First-principles data

- ordered HgTe0.75S0.25 in P-43m: r2SCAN meta-GGA formation energy -0.17 eV/atom
- O2SbU2 in I4/mmm: r2SCAN meta-GGA absorption of a small sphere in water (400 to 700 nm) 13 μm²/μm³, absorption of a small sphere in water (700 to 1350 nm) 5.6 μm²/μm³